PET-OMat-S (machine-learned potential) gives rock-salt PbTe a unit cell volume (8 atoms) of 283.9 Å³.